First-principles data

HSE06+SOC run on beta-CuGaO2 finished: ni at 900 K = 3.2e+16 cm^-3
r2SCAN+SOC run on Ag1 Cu1 In2 Se4 [No. 82] (remark: The undoped crystal's own electrons and holes change the coefficient by 10 μV/K or more up to 10¹⁸ per cm³ at 300 K, up to 10¹⁹ at 600 K and up to 10²⁰ at 900 K, and the second set's often at heavier doping and lower temperature too. Those values, of which some even have their sign reversed, hang on the gap, and on giving electrons and holes the same relaxation time. r2SCAN usually makes a gap too narrow. HSE06 gives these bands a gap of 0.77 eV) finished: ni at room temperature = 2e+17 cm^-3, ni at 600 K = 2.2e+18 cm^-3, ni at 900 K = 7.4e+18 cm^-3
r2SCAN+SOC run on LaSe2 [P21/c] (remark: The undoped crystal's own electrons and holes change the coefficient by 10 μV/K or more up to 10¹⁸ per cm³ at 600 K and up to 10¹⁹ at 900 K, and the second set's often at heavier doping and lower temperature too. Those values hang on the gap, and on giving electrons and holes the same relaxation time. r2SCAN usually makes a gap too narrow. HSE06 gives these bands a gap of 0.66 eV) finished: ni at room temperature = 2.5e+15 cm^-3, ni at 600 K = 6.1e+17 cm^-3, ni at 900 K = 4.7e+18 cm^-3
HSE06+SOC run on Ba1 Ge2 Mg2 [No. 139] finished: ni at room temperature = 3.6e+20 cm^-3, ni at 600 K = 4e+20 cm^-3, ni at 900 K = 4.9e+20 cm^-3
HSE06+SOC run on HgCd3Se4 [P-43m] finished: ni at 600 K = 1.4e+15 cm^-3, ni at 900 K = 5.8e+16 cm^-3
r2SCAN+SOC run on Cu3 K1 Te2 [No. 12] (remark: The undoped crystal's own electrons and holes change the coefficient by 10 μV/K or more up to 10¹⁸ per cm³ at 900 K, and the second set's often at heavier doping and lower temperature too. Those values hang on the gap, and on giving electrons and holes the same relaxation time. r2SCAN usually makes a gap too narrow. HSE06 gives these bands a gap of 1.28 eV) finished: ni at 600 K = 1.2e+16 cm^-3, ni at 900 K = 4.2e+17 cm^-3
r2SCAN+SOC run on Ga4SnSb2Te [I-42m] (remark: The undoped crystal's own electrons and holes change the coefficient by 10 μV/K or more up to 10¹⁸ per cm³ at 600 K and up to 10¹⁹ at 900 K, and the second set's often at heavier doping and lower temperature too. Those values, of which some even have their sign reversed, hang on the gap, and on giving electrons and holes the same relaxation time. r2SCAN usually makes a gap too narrow. HSE06 gives these bands a gap of 0.63 eV) finished: ni at room temperature = 5.4e+15 cm^-3, ni at 600 K = 3.4e+17 cm^-3, ni at 900 K = 2.7e+18 cm^-3
HSE06+SOC run on La2 O5 S2 Ti2 [No. 139] finished: ni at 900 K = 6.7e+14 cm^-3
r2SCAN+SOC run on Ag1 F1 Se1 Sn1 [No. 129] (remark: The undoped crystal's own electrons and holes change the coefficient by 10 μV/K or more up to 10¹⁸ per cm³ at 900 K, and the second set's often at heavier doping and lower temperature too. Those values hang on the gap, and on giving electrons and holes the same relaxation time. r2SCAN usually makes a gap too narrow. HSE06 gives these bands a gap of 1.60 eV) finished: ni at 600 K = 2.1e+15 cm^-3, ni at 900 K = 2e+17 cm^-3
r2SCAN+SOC run on Ag1 As1 Sr1 [No. 194] (remark: The undoped crystal's own electrons and holes change the coefficient by 10 μV/K or more up to 10¹⁸ per cm³ at 300 K, up to 10¹⁹ at 600 K and up to 10¹⁹ at 900 K, and the second set's often at heavier doping and lower temperature too. Those values, of which some even have their sign reversed, hang on the gap, and on giving electrons and holes the same relaxation time. r2SCAN usually makes a gap too narrow. HSE06 gives these bands a gap of 0.32 eV) finished: ni at room temperature = 1.5e+17 cm^-3, ni at 600 K = 1.2e+18 cm^-3, ni at 900 K = 4.4e+18 cm^-3
HSE06+SOC run on Rb2 Se4 Te1 [No. 12] finished: ni at 900 K = 1.1e+16 cm^-3
r2SCAN+SOC run on Cd1 Se1 [No. 186] (remark: The undoped crystal's own electrons and holes change the coefficient by 10 μV/K or more up to 10¹⁸ per cm³ at 900 K, and the second set's often at heavier doping and lower temperature too. Those values hang on the gap, and on giving electrons and holes the same relaxation time. r2SCAN usually makes a gap too narrow. HSE06 gives these bands a gap of 1.43 eV) finished: ni at 600 K = 1e+15 cm^-3, ni at 900 K = 5e+16 cm^-3
r2SCAN+SOC run on Au1 P1 S4 [No. 2] (remark: The undoped crystal's own electrons and holes change the coefficient by 10 μV/K or more up to 10¹⁸ per cm³ at 900 K, and the second set's often at heavier doping and lower temperature too. Those values hang on the gap, and on giving electrons and holes the same relaxation time. r2SCAN usually makes a gap too narrow. HSE06 gives these bands a gap of 1.90 eV) finished: ni at 600 K = 1.5e+15 cm^-3, ni at 900 K = 1.5e+17 cm^-3
r2SCAN+SOC run on SrS3 [Aea2] finished: ni at 900 K = 5.2e+16 cm^-3
r2SCAN+SOC run on Bi2 S3 [No. 167] (remark: The undoped crystal's own electrons and holes change the coefficient by 10 μV/K or more up to 10¹⁸ per cm³ at 600 K and up to 10¹⁹ at 900 K, and the second set's often at heavier doping and lower temperature too. Those values hang on the gap, and on giving electrons and holes the same relaxation time. r2SCAN usually makes a gap too narrow. HSE06 gives these bands a gap of 0.86 eV) finished: ni at 600 K = 1.6e+17 cm^-3, ni at 900 K = 2.6e+18 cm^-3
r2SCAN+SOC run on Ag3PSe4 [I-42m] (remark: The undoped crystal's own electrons and holes change the coefficient by 10 μV/K or more up to 10¹⁸ per cm³ at 600 K and up to 10¹⁹ at 900 K, and the second set's often at heavier doping and lower temperature too. Those values, of which some even have their sign reversed, hang on the gap, and on giving electrons and holes the same relaxation time. r2SCAN usually makes a gap too narrow. HSE06 gives these bands a gap of 1.29 eV) finished: ni at 600 K = 7.4e+16 cm^-3, ni at 900 K = 1.3e+18 cm^-3
r2SCAN+SOC run on Co1 P1 Se1 [No. 14] (remark: The undoped crystal's own electrons and holes change the coefficient by 10 μV/K or more up to 10¹⁹ per cm³ at 600 K and up to 10²⁰ at 900 K, and the second set's often at heavier doping and lower temperature too. Those values hang on the gap, and on giving electrons and holes the same relaxation time. r2SCAN usually makes a gap too narrow. HSE06 gives these bands a gap of 0.92 eV) finished: ni at room temperature = 1.3e+17 cm^-3, ni at 600 K = 5.8e+18 cm^-3, ni at 900 K = 2.8e+19 cm^-3
HSE06+SOC run on Al2 As1 Sb1 [No. 122] finished: ni at 900 K = 2e+15 cm^-3
HSE06+SOC run on Ge5Te4Se [I4/mmm] finished: ni at room temperature = 2.5e+16 cm^-3, ni at 600 K = 1.8e+18 cm^-3, ni at 900 K = 1.3e+19 cm^-3
r2SCAN+SOC run on Ag4 Se4 Zr1 [No. 121] finished: ni at 900 K = 2.5e+16 cm^-3